1. MoAlB MAB phase, CB electrons: HSE06 + spin-orbit coupling Seebeck coefficient at 300 K (doping 1e+18 per cm³) -11 μV/K, Seebeck coefficient at 300 K (doping 1e+19 per cm³) -11 μV/K, Seebeck coefficient at 300 K (doping 1e+20 per cm³) -11 μV/K, Seebeck coefficient at 300 K (doping 1e+21 per cm³) -5 μV/K
2. rhombohedral MgSe (R3m, #160), CB electrons: HSE06 + spin-orbit coupling Seebeck coefficient at 300 K (doping 1e+18 per cm³) -293 μV/K, Seebeck coefficient at 300 K (doping 1e+19 per cm³) -120 μV/K, Seebeck coefficient at 300 K (doping 1e+20 per cm³) -31 μV/K
3. Al2(SO4)(OH)3Cl·6H2O (C2/c), holes: r²SCAN + spin-orbit coupling (remark: The holes are so heavy that they may hop rather than move in bands, which the calculation assumes) Seebeck coefficient at 300 K (doping 1e+18 per cm³) 757 μV/K, Seebeck coefficient at 300 K (doping 1e+19 per cm³) 559 μV/K, Seebeck coefficient at 300 K (doping 1e+20 per cm³) 360 μV/K, Seebeck coefficient at 300 K (doping 1e+21 per cm³) 159 μV/K
4. trigonal Mg4V2O9 (P-3c1, #165), CB electrons: r²SCAN + spin-orbit coupling (remark: The electrons are so heavy that they may hop rather than move in bands, which the calculation assumes) Seebeck coefficient at 300 K (doping 1e+18 per cm³) -769 μV/K, Seebeck coefficient at 300 K (doping 1e+19 per cm³) -570 μV/K, Seebeck coefficient at 300 K (doping 1e+20 per cm³) -372 μV/K, Seebeck coefficient at 300 K (doping 1e+21 per cm³) -177 μV/K
5. Cd4ZnS5 (R3m), holes: HSE06 + spin-orbit coupling Seebeck coefficient at 300 K (doping 1e+18 per cm³) 537 μV/K, Seebeck coefficient at 300 K (doping 1e+19 per cm³) 342 μV/K, Seebeck coefficient at 300 K (doping 1e+20 per cm³) 167 μV/K, Seebeck coefficient at 300 K (doping 1e+21 per cm³) 65 μV/K
6. Ca3Sn2O7 (Cmc21), electrons: r²SCAN + spin-orbit coupling Seebeck coefficient at 300 K (doping 1e+18 per cm³) -391 μV/K, Seebeck coefficient at 300 K (doping 1e+19 per cm³) -202 μV/K, Seebeck coefficient at 300 K (doping 1e+20 per cm³) -64 μV/K
7. tetragonal GeS2 (P42/nmc, #137), p-type carriers: r²SCAN + spin-orbit coupling Seebeck coefficient at 300 K (doping 1e+18 per cm³) 692 μV/K, Seebeck coefficient at 300 K (doping 1e+19 per cm³) 494 μV/K, Seebeck coefficient at 300 K (doping 1e+20 per cm³) 296 μV/K, Seebeck coefficient at 300 K (doping 1e+21 per cm³) 106 μV/K
8. CaPd2F6 (C2/c), holes: r²SCAN + spin-orbit coupling (remark: The undoped crystal's own electrons and holes change the coefficient by 10 μV/K or more up to 10¹⁹ per cm³ at 900 K, and the second set's often at heavier doping and lower temperature too. Those values hang on the gap, and on giving electrons and holes the same relaxation time. r2SCAN usually makes a gap too narrow. HSE06 gives these bands a gap of 2.71 eV) Seebeck coefficient at 300 K (doping 1e+18 per cm³) 672 μV/K, Seebeck coefficient at 300 K (doping 1e+19 per cm³) 474 μV/K, Seebeck coefficient at 300 K (doping 1e+20 per cm³) 276 μV/K, Seebeck coefficient at 300 K (doping 1e+21 per cm³) 85 μV/K
9. rock-salt KBr (Fm-3m), holes: r²SCAN + spin-orbit coupling Seebeck coefficient at 300 K (doping 1e+18 per cm³) 653 μV/K, Seebeck coefficient at 300 K (doping 1e+19 per cm³) 455 μV/K, Seebeck coefficient at 300 K (doping 1e+20 per cm³) 262 μV/K, Seebeck coefficient at 300 K (doping 1e+21 per cm³) 101 μV/K
10. BaTe3O8 (C2/c), holes: HSE06 + spin-orbit coupling Seebeck coefficient at 300 K (doping 1e+18 per cm³) 661 μV/K, Seebeck coefficient at 300 K (doping 1e+19 per cm³) 463 μV/K, Seebeck coefficient at 300 K (doping 1e+20 per cm³) 270 μV/K, Seebeck coefficient at 300 K (doping 1e+21 per cm³) 101 μV/K
11. Cu3TaTe4 (P-43m), electrons: r²SCAN + spin-orbit coupling (remark: The undoped crystal's own electrons and holes change the coefficient by 10 μV/K or more up to 10¹⁸ per cm³ at 900 K, and the second set's often at heavier doping and lower temperature too. Those values hang on the gap, and on giving electrons and holes the same relaxation time. r2SCAN usually makes a gap too narrow. HSE06 gives these bands a gap of 1.58 eV) Seebeck coefficient at 300 K (doping 1e+18 per cm³) -618 μV/K, Seebeck coefficient at 300 K (doping 1e+19 per cm³) -420 μV/K, Seebeck coefficient at 300 K (doping 1e+20 per cm³) -225 μV/K, Seebeck coefficient at 300 K (doping 1e+21 per cm³) -66 μV/K
12. rhombohedral Sb2TeS2 (R-3m, #166), p-type carriers: r²SCAN + spin-orbit coupling (remark: The undoped crystal's own electrons and holes change the coefficient by 10 μV/K or more up to 10¹⁸ per cm³ at 600 K and up to 10¹⁹ at 900 K, and the second set's often at heavier doping and lower temperature too. Those values, of which some even have their sign reversed, hang on the gap, and on giving electrons and holes the same relaxation time. r2SCAN usually makes a gap too narrow. HSE06 gives these bands a gap of 1.08 eV) Seebeck coefficient at 300 K (doping 1e+18 per cm³) 594 μV/K, Seebeck coefficient at 300 K (doping 1e+19 per cm³) 398 μV/K, Seebeck coefficient at 300 K (doping 1e+20 per cm³) 216 μV/K, Seebeck coefficient at 300 K (doping 1e+21 per cm³) 87 μV/K
13. trigonal SnP3O9 (P312, #149), p-type carriers: r²SCAN + spin-orbit coupling (remark: The holes are so heavy that they may hop rather than move in bands, which the calculation assumes) Seebeck coefficient at 300 K (doping 1e+18 per cm³) 732 μV/K, Seebeck coefficient at 300 K (doping 1e+19 per cm³) 534 μV/K, Seebeck coefficient at 300 K (doping 1e+20 per cm³) 334 μV/K, Seebeck coefficient at 300 K (doping 1e+21 per cm³) 117 μV/K
14. tetragonal MgHfNi2Bi2 (I-42d, #122), CB electrons: r²SCAN + spin-orbit coupling (remark: The undoped crystal's own electrons and holes change the coefficient by 10 μV/K or more up to 10¹⁸ per cm³ at 300 K, up to 10²⁰ at 600 K and up to 10²⁰ at 900 K, and the second set's often at heavier doping and lower temperature too. Those values, of which some even have their sign reversed, hang on the gap, and on giving electrons and holes the same relaxation time. HSE06 gives these bands a gap of 0.26 eV) Seebeck coefficient at 300 K (doping 1e+18 per cm³) -350 μV/K, Seebeck coefficient at 300 K (doping 1e+19 per cm³) -407 μV/K, Seebeck coefficient at 300 K (doping 1e+20 per cm³) -224 μV/K, Seebeck coefficient at 300 K (doping 1e+21 per cm³) -78 μV/K
15. hexagonal BN, CB electrons: r²SCAN + spin-orbit coupling Seebeck coefficient at 300 K (doping 1e+18 per cm³) -480 μV/K, Seebeck coefficient at 300 K (doping 1e+19 per cm³) -285 μV/K, Seebeck coefficient at 300 K (doping 1e+20 per cm³) -115 μV/K, Seebeck coefficient at 300 K (doping 1e+21 per cm³) -33 μV/K
16. BaSr2Hf2O7 (I4/mmm), holes: HSE06 + spin-orbit coupling Seebeck coefficient at 300 K (doping 1e+18 per cm³) 614 μV/K, Seebeck coefficient at 300 K (doping 1e+19 per cm³) 416 μV/K, Seebeck coefficient at 300 K (doping 1e+20 per cm³) 223 μV/K, Seebeck coefficient at 300 K (doping 1e+21 per cm³) 93 μV/K
17. rhombohedral LaMg3Bi3 (R-3, #148), CB electrons: HSE06 + spin-orbit coupling Seebeck coefficient at 300 K (doping 1e+18 per cm³) -616 μV/K, Seebeck coefficient at 300 K (doping 1e+19 per cm³) -418 μV/K, Seebeck coefficient at 300 K (doping 1e+20 per cm³) -225 μV/K, Seebeck coefficient at 300 K (doping 1e+21 per cm³) -49 μV/K
18. rhombohedral CsBrF6 (R-3, #148), CB electrons: HSE06 + spin-orbit coupling (remark: The electrons are so heavy that they may hop rather than move in bands, which the calculation assumes) Seebeck coefficient at 300 K (doping 1e+18 per cm³) -773 μV/K, Seebeck coefficient at 300 K (doping 1e+19 per cm³) -574 μV/K, Seebeck coefficient at 300 K (doping 1e+20 per cm³) -376 μV/K, Seebeck coefficient at 300 K (doping 1e+21 per cm³) -180 μV/K
19. Sr2ZnWO6 (Fm-3m), electrons: r²SCAN + spin-orbit coupling Seebeck coefficient at 300 K (doping 1e+18 per cm³) -728 μV/K, Seebeck coefficient at 300 K (doping 1e+19 per cm³) -530 μV/K, Seebeck coefficient at 300 K (doping 1e+20 per cm³) -334 μV/K, Seebeck coefficient at 300 K (doping 1e+21 per cm³) -155 μV/K
20. triclinic ZnIn2Se3S (P1, #1), p-type carriers: HSE06 + spin-orbit coupling Seebeck coefficient at 300 K (doping 1e+18 per cm³) 449 μV/K, Seebeck coefficient at 300 K (doping 1e+19 per cm³) 263 μV/K, Seebeck coefficient at 300 K (doping 1e+20 per cm³) 134 μV/K, Seebeck coefficient at 300 K (doping 1e+21 per cm³) 53 μV/K
21. Ba2Ag2ZnO2Se2 (Cmce), electrons: r²SCAN + spin-orbit coupling Seebeck coefficient at 300 K (doping 1e+18 per cm³) -331 μV/K, Seebeck coefficient at 300 K (doping 1e+19 per cm³) -151 μV/K, Seebeck coefficient at 300 K (doping 1e+20 per cm³) -42 μV/K
22. cubic Cd3ZnTe4 (P-43m, #215), p-type carriers: HSE06 + spin-orbit coupling Seebeck coefficient at 300 K (doping 1e+18 per cm³) 469 μV/K, Seebeck coefficient at 300 K (doping 1e+19 per cm³) 274 μV/K, Seebeck coefficient at 300 K (doping 1e+20 per cm³) 108 μV/K, Seebeck coefficient at 300 K (doping 1e+21 per cm³) 30 μV/K
23. monoclinic Sr2TiO4 (P21/c, #14), p-type carriers: r²SCAN + spin-orbit coupling (remark: The holes are so heavy that they may hop rather than move in bands, which the calculation assumes) Seebeck coefficient at 300 K (doping 1e+18 per cm³) 710 μV/K, Seebeck coefficient at 300 K (doping 1e+19 per cm³) 512 μV/K, Seebeck coefficient at 300 K (doping 1e+20 per cm³) 315 μV/K, Seebeck coefficient at 300 K (doping 1e+21 per cm³) 131 μV/K
24. rhombohedral Ga7Te10 (R32, #155), CB electrons: HSE Seebeck coefficient at 300 K (doping 1e+18 per cm³) -612 μV/K, Seebeck coefficient at 300 K (doping 1e+19 per cm³) -415 μV/K, Seebeck coefficient at 300 K (doping 1e+20 per cm³) -227 μV/K, Seebeck coefficient at 300 K (doping 1e+21 per cm³) -69 μV/K
25. Hg2GeO4 (Fddd), electrons: r²SCAN + spin-orbit coupling Seebeck coefficient at 300 K (doping 1e+18 per cm³) -399 μV/K, Seebeck coefficient at 300 K (doping 1e+19 per cm³) -208 μV/K, Seebeck coefficient at 300 K (doping 1e+20 per cm³) -65 μV/K
26. cubic Tl2PtCl6 (Fm-3m, #225), CB electrons: HSE06 + spin-orbit coupling Seebeck coefficient at 300 K (doping 1e+18 per cm³) -528 μV/K, Seebeck coefficient at 300 K (doping 1e+19 per cm³) -331 μV/K, Seebeck coefficient at 300 K (doping 1e+20 per cm³) -150 μV/K, Seebeck coefficient at 300 K (doping 1e+21 per cm³) -40 μV/K
27. monoclinic BaMg2Al2N4 (Cm, #8), p-type carriers: r²SCAN + spin-orbit coupling Seebeck coefficient at 300 K (doping 1e+18 per cm³) 605 μV/K, Seebeck coefficient at 300 K (doping 1e+19 per cm³) 408 μV/K, Seebeck coefficient at 300 K (doping 1e+20 per cm³) 219 μV/K, Seebeck coefficient at 300 K (doping 1e+21 per cm³) 86 μV/K
28. orthorhombic K2PdAs2 (Cmcm, #63), CB electrons: r²SCAN + spin-orbit coupling (remark: The undoped crystal's own electrons and holes change the coefficient by 10 μV/K or more up to 10¹⁸ per cm³ at 600 K and up to 10¹⁹ at 900 K, and the second set's often at heavier doping and lower temperature too. Those values hang on the gap, and on giving electrons and holes the same relaxation time. r2SCAN usually makes a gap too narrow. HSE06 gives these bands a gap of 1.53 eV) Seebeck coefficient at 300 K (doping 1e+18 per cm³) -672 μV/K, Seebeck coefficient at 300 K (doping 1e+19 per cm³) -474 μV/K, Seebeck coefficient at 300 K (doping 1e+20 per cm³) -278 μV/K, Seebeck coefficient at 300 K (doping 1e+21 per cm³) -91 μV/K
29. AgCuS (Cmcm), holes: HSE06 + spin-orbit coupling Seebeck coefficient at 300 K (doping 1e+18 per cm³) 448 μV/K, Seebeck coefficient at 300 K (doping 1e+19 per cm³) 254 μV/K, Seebeck coefficient at 300 K (doping 1e+20 per cm³) 94 μV/K, Seebeck coefficient at 300 K (doping 1e+21 per cm³) 49 μV/K
30. orthorhombic MgSn2O3 (Pnma, #62), p-type carriers: r²SCAN + spin-orbit coupling Seebeck coefficient at 300 K (doping 1e+18 per cm³) 500 μV/K, Seebeck coefficient at 300 K (doping 1e+19 per cm³) 302 μV/K, Seebeck coefficient at 300 K (doping 1e+20 per cm³) 119 μV/K
31. orthorhombic Al2HfO5 (Cmcm, #63), p-type carriers: r²SCAN + spin-orbit coupling Seebeck coefficient at 300 K (doping 1e+18 per cm³) 566 μV/K, Seebeck coefficient at 300 K (doping 1e+19 per cm³) 370 μV/K, Seebeck coefficient at 300 K (doping 1e+20 per cm³) 199 μV/K, Seebeck coefficient at 300 K (doping 1e+21 per cm³) 106 μV/K
32. CdZn4Te4Se (Imm2), electrons: HSE06 + spin-orbit coupling Seebeck coefficient at 300 K (doping 1e+18 per cm³) -225 μV/K, Seebeck coefficient at 300 K (doping 1e+19 per cm³) -77 μV/K, Seebeck coefficient at 300 K (doping 1e+20 per cm³) -23 μV/K